Computed values

Task: estimate the r2SCAN result for AlFe$_3$Ga (space group R$\bar{3}$m).
Answer: volume of the conventional unit cell (hexagonal axes, Z = 6) 409.0 Å³

Task: estimate the CHGNet 0.3.0 (machine-learned potential) result for As$_4$CdGe$_2$Zn (space group I$\bar{4}$).
Answer: unit cell volume 403.0 Å³ and number of formula units Z 2

Q: What does HSE06 give for Pb5Si3 (space group Amm2)?
A: The unit cell volume is 515.1 Å³ and the number of atoms in the cell is 16.

Task: estimate the revPBE+D3 result for HoMnO$_3$ (space group P6$_3$cm).
Answer: unit cell volume (30 atoms) 368.1 Å³

Q: What does BEEF-vdW give for AlFePt (space group P6$_3$/mmc)?
A: The unit cell volume is 85.74 Å³, the number of atoms in the cell is 6 and the volume per atom is 14.29 Å³.

Task: estimate the PBEsol result for α-GeTe.
Answer: unit-cell volume (hexagonal axes, Z = 3) 157.2 Å³ and volume per atom 26.20 Å³

Q: What does r2SCAN+U give for Ac$_2$CoMnO$_6$ (space group Fm$\bar{3}$m)?
A: The unit-cell volume (40 atoms) is 490.0 Å³ and the volume per atom is 12.25 Å³.

Task: estimate the vdW-DF-cx result for Pb3(B3O7)(NO3) (space group Pnma).
Answer: volume of the unit cell 918.0 Å³ and number of atoms in the cell 68

Q: What does HISS give for Sb$_2$Sc$_3$ (space group R$\bar{3}$m)?
A: The volume of the unit cell (hexagonal axes, 30 atoms) is 772.2 Å³.

Q: What does r2SCAN give for Na2LiGe (space group F-43m)?
A: The unit cell volume (Z = 4) is 336.8 Å³.

Task: estimate the r2SCAN result for BiCaK (space group Pnma).
Answer: volume of the unit cell 455.3 Å³ and number of atoms in the cell 12

Q: What does PET-MAD-S 1.6 (machine-learned potential) give for Cd$_2$CuGaS$_4$ (space group I$\bar{4}$2m)?
A: The volume of the unit cell is 349.1 Å³, the number of formula units Z is 2 and the volume per atom is 21.82 Å³.

Q: What does r2SCAN give for Hf$_2$N$_2$Ti (space group C2/m)?
A: The unit cell volume is 260.4 Å³ and the number of formula units Z is 4.

Q: What does SevenNet-0 (machine-learned potential) give for InNbO$_4$ (space group P2$_1$2$_1$2)?
A: The unit cell volume is 151.8 Å³ and the number of atoms in the cell is 12.

Q: What does PET-MAD-S 1.6 (machine-learned potential) give for Ag$_2$HgSn (space group F$\bar{4}$3m)?
A: The unit-cell volume (Z = 4) is 338.6 Å³.

Task: estimate the PBEsol result for Cu$_2$InSn$_3$ (space group P$\bar{6}$m2).
Answer: unit cell volume (Z = 1) 126.3 Å³

Task: estimate the r2SCAN+U result for Co$_2$NiO$_8$P$_2$ (space group C2/m).
Answer: volume of the conventional unit cell (26 atoms) 255.8 Å³ and volume per atom 9.840 Å³

Task: estimate the PBEsol result for Hf3TiC3N (space group Amm2).
Answer: unit cell volume (16 atoms) 183.6 Å³ and volume per atom 11.48 Å³

Q: What does MS0 give for BiNaO$_6$SnSr (space group F$\bar{4}$3m)?
A: The volume of the unit cell is 554.8 Å³, the number of atoms in the cell is 40 and the volume per atom is 13.87 Å³.

Q: What does MACE-MPA-0 (machine-learned potential) give for Mn2Co3Pt3 (space group P-4m2)?
A: The volume of the unit cell is 108.0 Å³ and the number of atoms in the cell is 8.

Q: What does PBE give for WC-type MoN (space group P$\bar{6}$m2)?
A: The volume of the unit cell is 20.37 Å³, the number of atoms in the cell is 2 and the volume per atom is 10.19 Å³.

Q: What does r2SCAN give for HfO$_{12}$S$_4$Zr$_7$ (space group P2$_1$)?
A: The unit cell volume (48 atoms) is 604.3 Å³ and the volume per atom is 12.59 Å³.

Q: What does PBE give for N$_3$NbTaV (space group P$\bar{6}$)?
A: The unit cell volume (Z = 1) is 64.84 Å³.

Q: What does r2SCAN give for Al$_2$Au$_2$Th (space group I4/mmm)?
A: The volume of the conventional unit cell is 203.6 Å³ and the number of formula units Z is 2.

Q: What does r2SCAN+D4 give for O$_3$U (space group Immm)?
A: The cell volume V is 210.9 Å³, the number of atoms in the cell is 16 and the volume per atom is 13.18 Å³.

Task: estimate the r2SCAN+D3(BJ) result for Ga$_2$MgSe$_4$ (space group R$\bar{3}$m).
Answer: volume of the unit cell (hexagonal axes, 21 atoms) 502.9 Å³

Task: estimate the r2SCAN result for Mg$_4$NaO$_{12}$V$_3$ (space group I$\bar{4}$2d).
Answer: volume of the conventional unit cell (Z = 4) 904.8 Å³

Q: What does r2SCAN+rVV10 give for Co2RuSb4 (space group P21/c)?
A: The cell volume is 1312 Å³ and the number of atoms in the cell is 70.

Q: What does PBE give for N$_2$VW (space group P$\bar{6}$m2)?
A: The unit cell volume (4 atoms) is 38.16 Å³ and the volume per atom is 9.541 Å³.

Q: What does r2SCAN give for Al3CuRuPt (space group Pmm2, #25)?
A: The volume of the conventional unit cell is 96.84 Å³ and the number of formula units Z is 1.

Task: estimate the HSE06 result for CaMgS2 (space group Cmcm).
Answer: conventional cell volume 356.7 Å³ and number of atoms in the cell 16

Q: What does HSE06 give for OSc$_2$Ti$_6$ (space group P$\bar{3}$m1)?
A: The volume of the conventional unit cell is 152.0 Å³ and the number of atoms in the cell is 9.